Simulation summary

crystal & space group & method & result \\
\hline
In$_{4}$LaCa$_{3}$ & R$\bar{3}$m, rhombohedral & r2SCAN & unit-cell volume (hexagonal axes) 697.9 Å³; number of formula units Z 3 \\
simple cubic As & - & r²SCAN+rVV10 & cell volume (1 atom) 19.72 Å³ \\
CdMgSrH$_{6}$ & P312, trigonal & SCAN+rVV10 & volume of the conventional unit cell (9 atoms) 119.7 Å³ \\
Cu$_{3}$Pt$_{2}$Co$_{3}$ & P4mm, tetragonal & PBEsol & unit cell volume 96.51 Å³; number of formula units Z 1 \\